At the r2SCAN level, tetragonal Ca5 O1 Sb2 Te1 (P4/mmm) (remark: without LO-TO splitting) shows an ω_max(Γ) of 361 cm⁻¹.

At the PET-MAD-S 1.6 (machine-learned potential) level, Sc3As2S (Immm) (-3% biaxial strain in the (100) plane) (remark: without LO-TO splitting) shows an ω_max(Γ) of 313 cm⁻¹.

At the PBEsol level, rhombohedral Cd1 Ga4 P4 Se1 (R3m) (-1% uniaxial strain parallel to [0001]) (remark: without LO-TO splitting) shows an ω_max(Γ) of 371 cm⁻¹.

At the PET-MAD-S 1.6 (machine-learned potential) level, orthorhombic ordered Mg0.4Cd0.4Zn0.2Te (Imm2) (remark: without LO-TO splitting) shows an ω_max(Γ) of 294 cm⁻¹.

According to PBEsol, Fe2Si (P-3m1) (+0.75% shear strain between [0001] and [11-20]) (remark: without LO-TO splitting) has an ω_max(Γ) of 375 cm⁻¹.

According to r2SCAN, tetragonal As2 B1 Ga1 (P-4m2) (at a pressure of 12 GPa) (remark: without LO-TO splitting) has an ω_max(Γ) of 674 cm⁻¹.

According to PET-MAD-S 1.6 (machine-learned potential), monoclinic ordered K1.5Na0.5N2F (Cm) (remark: without LO-TO splitting) has an ω_max(Γ) of 1950 cm⁻¹.

At the r2SCAN level, rhombohedral ordered Ga0.4Al0.6N (R3m) (at a pressure of 6 GPa) (remark: without LO-TO splitting) shows an ω_max(Γ) of 879 cm⁻¹.

According to MACE-MPA-0 (machine-learned potential), cubic Mn1 Ti1 V2 (Fm-3m) (remark: without LO-TO splitting) has an ω_max(Γ) of 264 cm⁻¹.

At the HSE06 level, trigonal Ba1 Br6 Ni1 Zn1 (P312) (remark: without LO-TO splitting) shows an ω_max(Γ) of 183 cm⁻¹.

At the MACE-MPA-0 (machine-learned potential) level, orthorhombic Cd1 La1 (Cmcm) (remark: without LO-TO splitting) shows an ω_max(Γ) of 109 cm⁻¹.

According to r2SCAN, hexagonal Al1 Hf1 Ni1 (P-62m) (remark: has imaginary modes; without LO-TO splitting) has an ω_max(Γ) of 339 cm⁻¹.

At the LDA level, tetragonal Hg2 Si1 Te4 (I-42m) (remark: without LO-TO splitting) shows an ω_max(Γ) of 354 cm⁻¹.

According to rVV10, trigonal Nb1 Pt2 Se3 Te3 (P3m1) (remark: without LO-TO splitting) has an ω_max(Γ) of 227 cm⁻¹.

According to r2SCAN, monoclinic Er2 O7 Si2 (P21/c) (remark: without LO-TO splitting) has an ω_max(Γ) of 1138 cm⁻¹.

At the LDA level, rhombohedral ordered Mg0.5Hg0.5O (R-3m) (remark: without LO-TO splitting) shows an ω_max(Γ) of 682 cm⁻¹.

At the PET-OMat-S (machine-learned potential) level, tetragonal Nb2 V1 (I4/mmm) (using the VMo2 cell parameters) (remark: without LO-TO splitting) shows an ω_max(Γ) of 251 cm⁻¹.

According to Stillinger-Weber (force field), rhombohedral ordered Hg0.75Zn0.25Se (R3m) (remark: without LO-TO splitting) has an ω_max(Γ) of 311 cm⁻¹.

At the r2SCAN level, tetragonal Al4 As1 S3 (I4/mmm) (remark: without LO-TO splitting) shows an ω_max(Γ) of 277 cm⁻¹.

At the PET-OMAD-S (machine-learned potential) level, TaRh2 (Cmmm) (remark: without LO-TO splitting) shows an ω_max(Γ) of 225 cm⁻¹.

According to r2SCAN+U, Rb5Fe3O6 (I-42d) (remark: without LO-TO splitting) has an ω_max(Γ) of 743 cm⁻¹.

At the r2SCAN level, hexagonal In2 Sr1 (P63/mmc) (remark: without LO-TO splitting) shows an ω_max(Γ) of 151 cm⁻¹.

At the MACE-MPA-0 (machine-learned potential) level, tetragonal Hf1 Sc3 Zn4 (P4/mmm) (remark: without LO-TO splitting) shows an ω_max(Γ) of 188 cm⁻¹.

According to PET-OMat-S (machine-learned potential), cubic Al1 Hg1 Ir1 Ti1 (F-43m) (remark: without LO-TO splitting) has an ω_max(Γ) of 237 cm⁻¹.

According to PBEsol, monoclinic Pb1 Pd5 (C2/m) (remark: without LO-TO splitting) has an ω_max(Γ) of 207 cm⁻¹.

According to HSE06, orthorhombic Cu1 Ir1 Pt2 (Pmmm) (remark: without LO-TO splitting) has an ω_max(Γ) of 204 cm⁻¹.

At the r2SCAN+U level, triclinic Ag2 Al1 Co1 F7 (P-1) (remark: without LO-TO splitting) shows an ω_max(Γ) of 617 cm⁻¹.

According to PBEsol, Li2Nb2Se3S (P3m1) (-3% uniaxial strain along [11-20]) (remark: without LO-TO splitting) has an ω_max(Γ) of 423 cm⁻¹.

According to PBEsol, trigonal C2 Mo1 Nb2 Ta1 (P3m1) (remark: without LO-TO splitting) has an ω_max(Γ) of 655 cm⁻¹.

At the PET-OMat-S (machine-learned potential) level, BaAu2Sn2 (P21/m) (remark: without LO-TO splitting) shows an ω_max(Γ) of 138 cm⁻¹.

According to r2SCAN, trigonal As1 Cs1 F6 K1 (P3m1) (remark: without LO-TO splitting) has an ω_max(Γ) of 515 cm⁻¹.

According to SevenNet-0 (machine-learned potential), tetragonal In2 Zn1 Zr1 (P4/mmm) (at a pressure of 1.5 GPa) (remark: without LO-TO splitting) has an ω_max(Γ) of 176 cm⁻¹.